First-principles data

Ba3ScHf2O9 (barium scandium hafnium oxide) (space group P-3m1) by r2SCAN → total spin moment M_spin with spin–orbit coupling (SOC) 0.99 μB per formula unit
gamma-Fe2SiO4 (space group Fd-3m) by r2SCAN+U → mass per unit volume 4.82 g cm⁻³, E_compound − E_competing phases 16 meV per atom; vs experiment: density 4.85 g/cm³ (spinel)
Ga2Te2Se (space group Cc) by r2SCAN+rVV10 and r2SCAN → Frohlich constant for electrons 0.366, electron polaron binding energy 7.6 meV, polaron-renormalized electron effective mass 0.20 m_0, hole–LO-phonon Fröhlich coupling α_h 0.765, E_b (hole polaron) 16 meV, h⁺ polaron eff. mass 0.86 m_0
Li3TaO4 (lithium tantalum oxide) (space group P2/c), n-type carriers by HSE06 + spin-orbit coupling → S (600 K, doping 1e+18 cm⁻³) -774 μV/K, S (600 K, doping 1e+19 cm⁻³) -576 μV/K, S (600 K, doping 1e+20 cm⁻³) -378 μV/K, S (600 K, doping 1e+21 cm⁻³) -182 μV/K
LaHPo (space group P-6m2), Ti dopant on a La site (Ti_La) by r2SCAN with HSE06 band edges → 0–0 transition energy for hole capture starting from charge state 0 1.42 eV, structural relaxation energy after a defect of charge 0 captures a hole 0.65 eV, avg. phonon energy (h⁺ capture at q = 0) 40 meV, S (Huang–Rhys, lower bound) for h⁺ capture at q = 0 16.4, classical barrier for nonradiative hole capture in charge state 0 0.22 eV, E_em (radiative h⁺ capture, initial charge 0) 0.77 eV
Ag15P4S16Cl3 (space group I-43d) by r2SCAN → slope of E_g versus pressure 35.9 meV/GPa, computed derivative of the band gap with respect to ln V -1.96 eV, computed direct-gap volume deformation potential a_V -2.63 eV, inverse volume compressibility 54.7 GPa
Li8TiP4 (space group P42mc) by DD-RSH-CAM → computed energy gap 1.94 eV
Al-Zr-Zn compound AlZrZn2 (space group Amm2) by BEEF-vdW → electronic DOS in a window of about ±0.2 eV centered on the Fermi energy 0.584 states/eV per atom, mean Fermi velocity ⟨v_F⟩ 4.425 10⁵ m/s
Rb3BiPa2O9 (rubidium bismuth protactinium oxide) (space group P-3m1) by r2SCAN → formation energy -2.67 eV/atom
Cu2MgIn2S5 (space group C2) by HSE06 → average volume per atom 21.8 A^3/atom
Y-Ir-Al-Sn compound Y2Ir4AlSn3 (space group P-4m2) by r2SCAN → stiffness coefficient c11 157 GPa, stiffness coefficient c12 140 GPa, stiffness coefficient c13 132 GPa, stiffness coefficient c33 205 GPa, stiffness coefficient c66 46.3 GPa
Rb2MoF7 (rubidium molybdenum fluoride) (space group Pmn2_1) by r2SCAN+U → Weiss constant θ -0.15 K